Ba₃GeS₅ (space group No. 62), on the r2SCAN+rVV10 structure by DD-r²SCANH with spin-orbit coupling -> calculated direct band gap 3.89 eV; vs measured: band gap = 3.0 eV (orthorhombic, single crystal)
TiAl₂Ac₂BaO₉ (space group No. 194) by HSE06 -> calculated direct band gap 4.28 eV, calculated energy gap including spin-orbit interaction 4.25 eV
Cu₂YErO₂S₂ (space group No. 99) by HSE06 (remark: 4f levels left out) -> calculated direct band gap 2.67 eV
Sc₃PtNa₃O₈ (space group No. 166) by HSE06 -> calculated direct band gap 3.81 eV, calculated energy gap including spin-orbit interaction 3.73 eV, calculated E_g^dir (with SOC) 3.73 eV